First-principles data

D024 ZrPd3 (P63/mmc); EAM (force field); unit-cell volume: 274.3 Å³; number of formula units Z: 4; volume per atom: 17.14 Å³